Calculated properties

compound	symmetry	system	theory	remark	result
Te(10-10) [P3_121]/Sn2S3(001) [Pnma] interface	-	-	r2SCAN+rVV10	-	work of separation 0.21 J/m²; shortest distance across 3.21 Å; interface dipole -0.14 eV
orthorhombic Ag2GeSeS2	Cmc2_1, #36	-	r²SCAN	-	switching barrier upper bound 130 meV/atom; polar well depth upper bound 130 meV/atom; non-polar reference's energy above the crystal 130 meV/atom
Sc3AgO	Cmcm	-	r²SCAN	-	plasma frequency 2.56 eV; rms Fermi velocity 2.27 ×10⁵ m/s; resistivity times mean free path 19.1 ×10⁻¹⁶ Ω m²; lowest plasma frequency 1.40 eV; highest plasma frequency 2.99 eV; resistivity times mean free path along best axis 14.4 ×10⁻¹⁶ Ω m²
triclinic Sr2CrN3	P-1, #2	at 600 K	r²SCAN	-	lattice thermal conductivity 2.3 W/(m K); isotopically pure lattice thermal conductivity 2.3 W/(m K); lattice thermal conductivity in 100 nm grains 1.9 W/(m K); lattice thermal diffusivity 0.93 mm²/s; isochoric heat capacity 2.46 MJ/(m³ K); heat capacity weighted anharmonic linewidth percent of frequency 4.1
YAuAl	Pnma	-	GGA-PBEsol	-	energy of formation -0.9 eV per atom
rhombohedral PtS2	R-3m, #166	point defect S_{i}, in the growth that favours it most	r2SCAN+rVV10 with HSE06 band edges	further charges may be stable	formation energy with Fermi level at valence band top (charge 0) 1.23 eV
rhombohedral ThOBr	R-3m, #166	-	r2SCAN+rVV10	-	electrons per atom (filled shells, Th 6d) 1.7; band centre from the valence band top (filled shells, Th 6d) -4.81 eV; electrons per atom (filled shells, Th 5f) 0.7; band centre from the valence band top (filled shells, Th 5f) -3.25 eV; electrons per atom (filled shells, O 2p) 4.6; band centre from the valence band top (filled shells, O 2p) -6.24 eV
tetragonal LaRu2Al2B	P4/mmm, #123	-	r²SCAN	-	mean on site force constant (La) 108 N/m; mean on site force constant (Ru) 241 N/m; mean on site force constant (Al) 133 N/m; mean on site force constant (B) 189 N/m
orthorhombic MgCoGa2	Pnma, #62	-	r²SCAN	-	density 6.14 g/cm³; energy above competing phases -12 meV/atom; cohesive energy 3.25 eV/atom; states at Fermi level 0.16 per eV per atom
YbOs2Al10	Cmcm	-	r²SCAN	-	energy of formation -0.5 eV per atom
tetragonal U2RuC2	I4/mmm, #139	-	MACE-MPA-0 (machine-learned potential)	-	volume 15 Å³ per atom
rhombohedral BeZn2S3	R3m, #160	-	PET-OMat-S+D3(BJ) (machine-learned potential)	-	lowest optical phonon at the zone centre (negative if imaginary) 62.54 cm⁻¹; mean lattice thermal conductivity at 300 K 21.91 W/(m K); lattice thermal conductivity across the c axis at 300 K 23.11 W/(m K); lattice thermal conductivity along the c axis at 300 K 19.51 W/(m K); mean lattice thermal conductivity at 300 K with a single isotope of each element 23.16 W/(m K)
orthorhombic Sr2PdPtAl4	Amm2, #38	-	r²SCAN	metallic, and in good metals electrons carry most of the heat	bulk over shear modulus 1.64; longitudinal sound speed 4.51 km/s; transverse sound speed 2.62 km/s; mean sound speed 2.90 km/s; Debye temperature 307 K; minimum lattice thermal conductivity 0.68 W/(m K)
trigonal TlGaUCl6	P-31c, #163	-	r2SCAN+U	-	nearest neighbours (U–Cl) 2.64 Å; nearest neighbours (Ga–Cl) 2.99 Å; nearest neighbours (Tl–Cl) 3.23 Å
cubic Hf6SnBi	Pm-3, #200	-	r²SCAN	-	field gradient Vzz (Hf) -9.66 ×10²¹ V/m²; field gradient's asymmetry (Hf) 0.85; quadrupole coupling size (Hf) 788 MHz; highest NQR line (Hf) 156 MHz; field gradient Vzz (Sn) 0.00 ×10²¹ V/m²; field gradient Vzz (Bi) 0.00 ×10²¹ V/m²
hexagonal Y3Ge3Si2	P-62m, #189	-	r²SCAN	-	absorption of a small sphere in water (400 to 700 nm) 13 μm²/μm³; absorption of a small sphere in water (700 to 1350 nm) 4.9 μm²/μm³
orthorhombic Rb2LiNd(BO3)2	Pbcm, #57	-	HSE	4f levels left out	calculated least direct gap 6.05 eV
tetragonal V5Cr4Mn	P4/mmm, #123	-	r²SCAN	-	absorption of a small sphere in water (400 to 700 nm) 6.8 μm²/μm³; absorption of a small sphere in water (700 to 1350 nm) 6.2 μm²/μm³
Ta6O13(TeO3)2	P63/m	Ta on Te's site	r2SCAN+rVV10 with HSE06 band edges	further charges may be stable	transition level above valence band (+1/0) 4.10 eV; transition level below conduction band (+1/0) 0.24 eV
triclinic VCl5	P-1, #2	-	r2SCAN+rVV10	-	elastic constant (C45) -0.8 GPa; elastic constant (C46) -0.1 GPa; elastic constant (C56) 0.2 GPa
Bi4Se3(0001) [R-3m] contact to MoS2(0001) [R3m]	-	-	r2SCAN+rVV10 with HSE06 band edges	this method failed a lab check: a barrier's change between two metals on one substrate	electron barrier 0.311 eV; hole barrier 1.10 eV
Pd3AuB	Amm2	-	r²SCAN	-	interband ε2 (3 eV) 9.3; interband ε2 (5 eV) 7.0
tetragonal Ga2GeSe	I-42d, #122	point defect Pr_{Ga}	r2SCAN with HSE06 band edges	-	zero phonon line (electron capture at charge +1) 0.86 eV; relaxation energy (electron capture at charge +1) 0.30 eV; mean phonon energy (electron capture at charge +1) 17 meV; lower bound on the Huang Rhys factor (electron capture at charge +1) 17.6; classical barrier to nonradiative capture (electron capture at charge +1) 0.25 eV; emission peak if radiative (electron capture at charge +1) 0.55 eV
cubic AcTl3	Pm-3m, #221	-	r²SCAN	-	field gradient Vzz (Ac) 0.00 ×10²¹ V/m²; field gradient Vzz (Tl) 27.9 ×10²¹ V/m²; field gradient's asymmetry (Tl) 0.00